Simulation summary

SrCoN (Cmcm, No. 63) by a test of r2SCAN's magnetic order (no splitting calculated) (remark: not an altermagnet) → mean altermagnetic splitting in HSE06 0.000 eV
Zr3V2C5 (C2/m), Ge substituting for C (next to 3 V and 3 Zr), 1 in 15 by OFR2 → density of states within about 0.4 eV of the Fermi level 0.326 states/eV per atom
ordered SnS0.25Se0.5Te0.25 (P4mm, No. 99) by DFT-PBEsol → lowest optical phonon at the zone centre (negative if imaginary) -70.26 cm⁻¹
Ca2Zn3AlGe4 (P-4m2) by DFT (r2SCAN) → permittivity at 633 nm (ε1) 14, permittivity at 633 nm (ε2) 20
ordered SrSe0.25S0.75 (C2/m, No. 12) by r2SCAN+rVV10 → elastic constant (C44) 30.9 GPa, elastic constant (C55) 37.7 GPa, elastic constant (C66) 47.4 GPa, elastic constant (C15) -4.7 GPa, elastic constant (C25) -10.0 GPa, elastic constant (C35) 14.5 GPa
ordered Cd0.25Zn0.75S0.75Te0.25 (P3m1, No. 156), +0.75% uniaxial deformation along [1-100] by PET-MAD-S 1.6 (machine-learned potential) → energy relative to the unstrained cell 0.273 meV/atom, uniaxial stress, positive in tension 0.509 GPa
Fe3B4(112) (Immm, No. 71), B-terminated, with FeB beneath by DFT (r2SCAN) → work function 4.88 eV
Rb3PdH5 (P4/mbm, No. 127), conduction-band electrons by r2SCAN + spin-orbit coupling → Seebeck coefficient at 900 K (doping 1e+18 per cm³) -770 μV/K, Seebeck coefficient at 900 K (doping 1e+19 per cm³) -572 μV/K, Seebeck coefficient at 900 K (doping 1e+20 per cm³) -374 μV/K, Seebeck coefficient at 900 K (doping 1e+21 per cm³) -180 μV/K
Ca2Pt6GeP (Pmmn) by DFT (r2SCAN) → mean interband ε2 from 800 to 2500 nm 40
GaSiSe(0001) (R-3m, No. 166), Se-terminated, with Ga beneath by r2SCAN+rVV10 → cleavage energy 16.5 meV/Å², tensile surface stress averaged over directions 0.1 N/m
BaMnSnF6 (P3) by r2SCAN+U → distance to the next valence band of its spin 0.01 eV
ZnCd2O3 (Cc, No. 9) by DFT (r2SCAN) → volume 14.6 Å³ per atom
Ba2RuPtP (P4/nmm) by r2SCAN+rVV10 → colour CIELAB (L*) 65, colour CIELAB (a*) -1, colour CIELAB (b*) -7, colour CIELAB (C*) 7
rutile MgF2 (P42/mnm), S on F's site, in the growth that favours it most by r2SCAN with HSE06 band edges (remark: further charges may be stable) → formation energy with Fermi level at valence band top (charge +3) -4.96 eV, formation energy with Fermi level at valence band top (charge +1) 0.33 eV, formation energy with Fermi level at valence band top (charge 0) 3.16 eV, formation energy with Fermi level at valence band top (charge -1) 8.86 eV
PaVO4 (Cmmm, No. 65) by DFT (r2SCAN) → mean spins with what they induce (V) 2 μB
In3GeO6 (Cmc21) by HSE06 + spin-orbit coupling → undoped conductivity over relaxation time (300 K) 220 ×10¹⁸ per Ω m s, undoped conductivity over relaxation time (600 K) 220 ×10¹⁸ per Ω m s, undoped conductivity over relaxation time (900 K) 220 ×10¹⁸ per Ω m s